First-principles data

r2SCAN with spin–orbit coupling run on tetragonal Ba8As5F (I-4) (remark: The undoped crystal's own electrons and holes change the coefficient by 10 μV/K or more up to 10¹⁸ per cm³ at 900 K, and the second set's often at heavier doping and lower temperature too. Those values hang on the gap, and on giving electrons and holes the same relaxation time. r2SCAN usually makes a gap too narrow. HSE06 gives these bands a gap of 1.40 eV) finished: thermoelectric power of the undoped crystal at 600 K = -378 uV/K, thermoelectric power of the undoped crystal at 900 K = -357 uV/K
r2SCAN with spin–orbit coupling run on orthorhombic Sr5As4 (Cmce) (remark: The undoped crystal's own electrons and holes change the coefficient by 10 μV/K or more up to 10¹⁸ per cm³ at 600 K and up to 10¹⁹ at 900 K, and the second set's often at heavier doping and lower temperature too. Those values hang on the gap, and on giving electrons and holes the same relaxation time. r2SCAN usually makes a gap too narrow. HSE06 gives these bands a gap of 1.03 eV) finished: thermoelectric power of the undoped crystal at 600 K = 18 uV/K, thermoelectric power of the undoped crystal at 900 K = -16 uV/K
HSE06 with spin–orbit coupling run on hexagonal AuYGe (P6_3mc) finished: thermoelectric power of the undoped crystal at 300 K = -30 uV/K, thermoelectric power of the undoped crystal at 600 K = -25 uV/K, thermoelectric power of the undoped crystal at 900 K = -14 uV/K
HSE06 with spin–orbit coupling run on monoclinic Cu5YBa2S6 (C2/m) finished: Seebeck coefficient along the maximum-conductivity direction at zero doping and T = 900 K = -429 uV/K, undoped Seebeck coefficient along the second-best conducting direction at 900 K = -727 uV/K, intrinsic thermopower along the third most conductive direction at 900 K = 957 uV/K
r2SCAN with spin–orbit coupling run on trigonal V2Pd3S8 (P-3m1) (remark: The undoped crystal's own electrons and holes change the coefficient by 10 μV/K or more up to 10¹⁹ per cm³ at 900 K, and the second set's often at heavier doping and lower temperature too. Those values hang on the gap, and on giving electrons and holes the same relaxation time. r2SCAN usually makes a gap too narrow. HSE06 gives these bands a gap of 1.71 eV) finished: thermoelectric power of the undoped crystal at 600 K = -321 uV/K, thermoelectric power of the undoped crystal at 900 K = -227 uV/K
r2SCAN with spin–orbit coupling run on SbAsS3 (Pnma) finished: thermopower S (undoped, a direction, 900 K) = -127 uV/K, Seebeck coefficient along b at zero doping and T = 900 K = -626 uV/K
HSE06 with spin–orbit coupling run on monoclinic ZnCaAs (C2/m) finished: Seebeck coefficient along the maximum-conductivity direction at zero doping and T = 600 K = 90 uV/K, Seebeck coefficient along the maximum-conductivity direction at zero doping and T = 900 K = 94 uV/K, undoped Seebeck coefficient along the second-best conducting direction at 600 K = -256 uV/K, undoped Seebeck coefficient along the second-best conducting direction at 900 K = -104 uV/K, intrinsic thermopower along the third most conductive direction at 600 K = -58 uV/K, intrinsic thermopower along the third most conductive direction at 900 K = -128 uV/K
r2SCAN with spin–orbit coupling run on triclinic YPSe4 (P-1) finished: thermoelectric power of the undoped crystal at 900 K = -334 uV/K
r2SCAN with spin–orbit coupling run on orthorhombic Pt3MgO6 (Cmmm) (remark: The undoped crystal's own electrons and holes change the coefficient by 10 μV/K or more up to 10¹⁹ per cm³ at 600 K and up to 10²⁰ at 900 K, and the second set's often at heavier doping and lower temperature too. Those values hang on the gap, and on giving electrons and holes the same relaxation time. r2SCAN usually makes a gap too narrow. HSE06 gives these bands a gap of 1.21 eV) finished: thermopower S (undoped, a direction, 300 K) = -953 uV/K, thermopower S (undoped, a direction, 600 K) = -577 uV/K, thermopower S (undoped, a direction, 900 K) = -455 uV/K, Seebeck coefficient along b at zero doping and T = 300 K = -922 uV/K, Seebeck coefficient along b at zero doping and T = 600 K = -576 uV/K, Seebeck coefficient along b at zero doping and T = 900 K = -455 uV/K
r2SCAN with spin–orbit coupling run on Ge2Sb2Se5 (P-3m1) (remark: The undoped crystal's own electrons and holes change the coefficient by 10 μV/K or more up to 10¹⁸ per cm³ at 600 K and up to 10¹⁹ at 900 K, and the second set's often at heavier doping and lower temperature too. Those values hang on the gap, and on giving electrons and holes the same relaxation time. r2SCAN usually makes a gap too narrow. HSE06 gives these bands a gap of 0.38 eV) finished: thermoelectric power of the undoped crystal at 600 K = 70 uV/K, thermoelectric power of the undoped crystal at 900 K = 53 uV/K
r2SCAN with spin–orbit coupling run on TbRuAsO (P4/nmm) (remark: The undoped crystal's own electrons and holes change the coefficient by 10 μV/K or more up to 10²¹ per cm³ at 300 K, up to 10²¹ at 600 K and up to 10²¹ at 900 K, and the second set's often at heavier doping and lower temperature too. Those values hang on the overlap, and on giving electrons and holes the same relaxation time. r2SCAN can close a real gap. In the DFT code and without spin-orbit coupling, HSE06 gives these bands no gap) finished: thermoelectric power of the undoped crystal at 300 K = 6 uV/K, thermoelectric power of the undoped crystal at 600 K = 9 uV/K, thermoelectric power of the undoped crystal at 900 K = 10 uV/K
HSE06 with spin–orbit coupling run on ZnInGaTe4 (I-4) finished: thermoelectric power of the undoped crystal at 900 K = -312 uV/K
HSE06 with spin–orbit coupling run on monoclinic Bi4CaS7 (Cm) finished: Seebeck coefficient along the maximum-conductivity direction at zero doping and T = 600 K = -583 uV/K, Seebeck coefficient along the maximum-conductivity direction at zero doping and T = 900 K = -452 uV/K, undoped Seebeck coefficient along the second-best conducting direction at 600 K = -330 uV/K, undoped Seebeck coefficient along the second-best conducting direction at 900 K = -275 uV/K, intrinsic thermopower along the third most conductive direction at 600 K = 657 uV/K, intrinsic thermopower along the third most conductive direction at 900 K = 464 uV/K
r2SCAN with spin–orbit coupling run on BaLaAuSeS2 (Cmcm) finished: thermoelectric power of the undoped crystal at 900 K = -358 uV/K
r2SCAN with spin–orbit coupling run on HgInAsSe (R3m) (remark: The undoped crystal's own electrons and holes change the coefficient by 10 μV/K or more up to 10¹⁹ per cm³ at 300 K, up to 10¹⁹ at 600 K and up to 10²⁰ at 900 K, and the second set's often at heavier doping and lower temperature too. Those values, of which some even have their sign reversed, hang on the gap, and on giving electrons and holes the same relaxation time. r2SCAN can close a real gap) finished: thermopower S (undoped, a direction, 300 K) = -59 uV/K, thermopower S (undoped, a direction, 600 K) = -48 uV/K, thermopower S (undoped, a direction, 900 K) = -38 uV/K, thermopower S (undoped, c direction, 300 K) = -104 uV/K, thermopower S (undoped, c direction, 600 K) = -94 uV/K, thermopower S (undoped, c direction, 900 K) = -84 uV/K
HSE06 with spin–orbit coupling run on orthorhombic LaAsTe (Pnma) finished: thermoelectric power of the undoped crystal at 300 K = -135 uV/K, thermoelectric power of the undoped crystal at 600 K = -50 uV/K, thermoelectric power of the undoped crystal at 900 K = -19 uV/K